Simulation summary

We ran SOGGA on monoclinic MnAu6Ag2 in C2/m, monoclinic and found that its net magnetic moment is 4.25 μB per formula unit.
When orthorhombic Pt2Ni3 in Immm, orthorhombic is calculated with PBEsol (remark: doubtful; another spin order may be lower), the net magnetic moment is 2.67 μB per formula unit.
When monoclinic Nb2Rh2B3 in C2/m, monoclinic is calculated with r2SCAN, the net magnetic moment is 0.00 μB per formula unit.
When PbGeS2 in P21/c is calculated with r2SCAN+rVV10, the net magnetic moment is 0.00 μB per formula unit.
We ran HSE06+D3(BJ)-ATM on trigonal VMoSe3S in P3m1, trigonal (remark: another spin order may be lower) and found that its net magnetic moment is 1.00 μB per formula unit.
We ran r2SCAN on orthorhombic Cr2MnGa in Imm2, orthorhombic and found that its net magnetic moment is 0.00 μB per formula unit.
When tetragonal Cu3MgO4 in P4_2/m, tetragonal is calculated with r2SCAN+U, the net magnetic moment is 0.00 μB per formula unit.
We ran r2SCAN on L12 Ni3Pd and found that its net magnetic moment is 2.7 μB per formula unit.
We ran r2SCAN+rVV10 on Mg7GeSe2S6 in Fm-3m and found that its net magnetic moment is 0.00 μB per formula unit.
We ran LDA on monoclinic CoFe in P2_1/m, monoclinic and found that its net magnetic moment is 4.19 μB per formula unit.
When tetragonal Fe5Co2Pt2Ni in P4mm, tetragonal is calculated with PBEsol (remark: another spin order may be lower), the net magnetic moment is 18.49 μB per formula unit.
We ran HISS on rhombohedral HoTlSe2 in R-3m, rhombohedral (remark: other calculations of this phase find no net moment) and found that its net magnetic moment is 4.0 μB per formula unit.
When monoclinic CoNb2O6 in C2/m, monoclinic is calculated with HSE06 (remark: other calculations of this phase find no net moment), the net magnetic moment is 3.00 μB per formula unit.
When orthorhombic FePd5 in Cmmm, orthorhombic is calculated with PBEsol, the net magnetic moment is 4.84 μB per formula unit.
When Lu2FeZnO6 in R-3 is calculated with LDA (remark: another spin order may be lower), the net magnetic moment is 2.0 μB per formula unit.
We ran PW91 on tetragonal FePd6Au in P4/mmm, tetragonal and found that its net magnetic moment is 4.68 μB per formula unit.